Computed values

| Crystal | Symmetry | Method | Result |
|---|---|---|---|
| NbVBr6 | Fm-3m | MS0 | cell volume 1123 Å³; number of formula units Z 4 |
| Ta-V-Pt compound Ta3VPt12 | No. 42 | r2SCAN | cell volume (64 atoms) 986.3 Å³; volume per atom 15.41 Å³ |
| Zn2Si2PSb3 | No. 5 | PBEsol | cell volume 394.7 Å³; number of atoms in the cell 16 |
| SrY2F8 (strontium yttrium fluoride) | No. 12 | r2SCAN | cell volume 290.4 Å³; number of formula units Z 2 |
| zinc-blende BeS | F-43m | r2SCAN+D4 | cell volume 114.3 Å³; number of atoms in the cell 8 |
| MgSb2 (magnesium antimonide) | No. 33 | WC | cell volume (12 atoms) 431.5 Å³ |
| Ta5NbC3N3 | No. 38 | PET-OMAD-S (machine-learned potential) | cell volume (24 atoms) 278.6 Å³ |
| HfTiIr2Si4 (hafnium titanium iridium silicide) | No. 6 | r2SCAN | cell volume 117.7 Å³; number of formula units Z 1 |
| Y2VMoSi2C | Cm | r2SCAN | cell volume (14 atoms) 240.5 Å³; volume per atom 17.18 Å³ |
| YScAlN3 (yttrium scandium aluminum nitride) | No. 107 | PET-OMat-S (machine-learned potential) | cell volume (12 atoms) 144.1 Å³ |
| Cu3Au-type NbIr3 | - | r2SCAN | cell volume 59.50 Å³; number of formula units Z 1 |
| Co-Pt compound CoPt | No. 160 | PBEsol | cell volume (hexagonal axes) 314.0 Å³; number of atoms in the cell 24; volume per atom 13.09 Å³ |